DFT results

crystalline Mo₃Pt/HfO₂ stack, with 4.5 interfacial O atoms per nm² | r2SCAN with HSE06 band edges (remark: a learned potential made the glass; doubtful) | p-type barrier height 3.365 eV
crystalline Zr₃Hf/HfO₂ stack, with 2 interfacial O atoms per nm² | r2SCAN with HSE06 band edges (remark: a learned potential made the glass; doubtful) | p-type barrier height 4.431 eV
La₀.₅Ti₀.₅O₁.₀₇N₀.₄₆/GaN interface | r2SCAN with hybrid band edges (remark: a learned potential made the glass) | valence band offset (VBO, barrier for holes) -0.15 eV
OsRu/HfSiO₄ stack | r2SCAN with HSE06 band edges (remark: a learned potential made the glass; doubtful) | p-type barrier height 4.123 eV
largely disordered Lu₃W/ZrO₂ stack, with 4.5 interfacial O atoms per nm² | r2SCAN with HSE06 band edges (remark: a learned potential made the glass; doubtful) | p-type barrier height 4.417 eV
Si₀.₅Zr₀.₅O₁.₄₅N₀.₃₆/4H-SiC interface | r2SCAN with hybrid band edges (remark: a learned potential made the glass) | valence band offset (VBO, barrier for holes) 1.39 eV
NiAl(110)/PbF₂(110) | r2SCAN+rVV10 with HSE06 band edges (remark: this method failed a lab check: a barrier's change between two metals on one substrate) | p-type barrier height 3.86 eV
Hf₃In/SiO₂ stack | r2SCAN with HSE06 band edges (remark: a learned potential made the glass; doubtful) | p-type barrier height 5.14 eV
crystalline Hf₃W/Al₂O₃ stack, with 7 interfacial O atoms per nm² | r2SCAN with HSE06 band edges (remark: a learned potential made the glass; doubtful) | p-type barrier height 5.279 eV
crystalline Cr₃Mg/HfO₂ stack, with 7 interfacial O atoms per nm² | r2SCAN with HSE06 band edges (remark: a learned potential made the glass; doubtful) | p-type barrier height 4.154 eV
Re₃Mn/Al₂O₃ stack | r2SCAN with HSE06 band edges (remark: a learned potential made the glass; doubtful) | p-type barrier height 4.167 eV
Zr₃Ru/Al₂O₃ stack | r2SCAN with HSE06 band edges (remark: a learned potential made the glass; doubtful) | p-type barrier height 4.77 eV
P63/mmc Ru(10-10) on Fm-3m PbS(100) | r2SCAN+rVV10 with HSE06 band edges (remark: this method failed a lab check: a barrier's change between two metals on one substrate) | p-type barrier height 0.25 eV
CrNb/SiO₂ stack | r2SCAN with HSE06 band edges (remark: a learned potential made the glass; doubtful) | p-type barrier height 5.18 eV
largely disordered PbW on amorphous HfO2 with 7 O/nm² between them | r2SCAN with HSE06 band edges (remark: a learned potential made the glass; doubtful) | p-type barrier height 3.405 eV
Pb₃Mg/SiO₂ stack | r2SCAN with HSE06 band edges (remark: a learned potential made the glass; doubtful) | p-type barrier height 5.509 eV
AlHf/HfO₂ stack | r2SCAN with HSE06 band edges (remark: a learned potential made the glass; doubtful) | p-type barrier height 4.311 eV
crystalline NbTaC₂/Al₂O₃ stack | r2SCAN with HSE06 band edges (remark: a learned potential made the glass; doubtful) | p-type barrier height 4.309 eV
amorphous La0.8Ti0.2O1.37N0.15 on 4H-SiC | r2SCAN with hybrid band edges (remark: a learned potential made the glass) | valence band offset (VBO, barrier for holes) 1.188 eV
Be₃Au/Al₂O₃ stack | r2SCAN with HSE06 band edges (remark: a learned potential made the glass; doubtful) | p-type barrier height 4.385 eV
crystalline MoWC₂/HfO₂ stack, with 7 interfacial O atoms per nm² | r2SCAN with HSE06 band edges (remark: a learned potential made the glass; doubtful) | p-type barrier height 3.667 eV
Cd₂SeTe(001) contacted by Ti₃Au | r2SCAN with HSE06 band edges (remark: this method failed its lab check) | p-type barrier height 1.21 eV
amorphous BeCaO2 on GaN | r2SCAN with hybrid band edges (remark: a learned potential made the glass) | valence band offset (VBO, barrier for holes) 1.63 eV
La₀.₉Sn₀.₁O₁.₅₅/GaN interface | r2SCAN with hybrid band edges (remark: a learned potential made the glass) | valence band offset (VBO, barrier for holes) 0.354 eV
Mo₃Co/HfO₂ stack | r2SCAN with HSE06 band edges (remark: a learned potential made the glass; doubtful) | p-type barrier height 3.944 eV
TaRu(101)/PbSe(100) | r2SCAN+rVV10 with HSE06 band edges (remark: this method failed a lab check: a barrier's change between two metals on one substrate) | p-type barrier height 0.542 eV
crystalline Ir₃Ta/ZrO₂ stack, with 4.5 interfacial O atoms per nm² | r2SCAN with HSE06 band edges (remark: a learned potential made the glass; doubtful) | p-type barrier height 2.885 eV
crystalline HfVN₂/Al₂O₃ stack, with 7 interfacial O atoms per nm² | r2SCAN with HSE06 band edges (remark: a learned potential made the glass; doubtful) | p-type barrier height 2.835 eV
Au3Pt on amorphous SiO2 | r2SCAN with HSE06 band edges (remark: a learned potential made the glass; doubtful) | p-type barrier height 4.29 eV